Within r²SCAN, cobalt dicyanamide (space group Pnnm, #58) is found to have a Curie temperature (Tc) of 25 K, a mean-field transition temperature TMF of 33 K, a θCW of 33 K, an energy span of the magnon dispersion of 12 meV, a spin-wave stiffness of 32 meV Å² and an Aex of 0.25 pJ/m.

Within r2SCAN+U, Bi6 F2 Fe1 O14 P2 (space group C2/c, #15) is found to have an E_above_hull of 67 meV/atom, a mass per unit volume of 7.25 g/cm3 and a spin-orbit-corrected formation energy per atom of -1.757 eV per atom.